At the r2SCAN level, WLiRbO4 [I-4, No. 82] shows a lowest optical phonon at the zone centre (negative if imaginary) of 74.51 cm⁻¹.

At the PET-MAD-S 1.6 (machine-learned potential) level, TiHf2N2 [R-3m, No. 166] shows a lowest optical phonon at the zone centre (negative if imaginary) of 99.44 cm⁻¹.

According to PBEsol, ZrAu2Ga [Fm-3m] has a lowest optical phonon at the zone centre (negative if imaginary) of 86.15 cm⁻¹.

At the PBEsol level, C15 TiCo2 [Fd-3m] (+1.8% shear strain between [001] and [110]) shows a lowest optical phonon at the zone centre (negative if imaginary) of -36.03 cm⁻¹.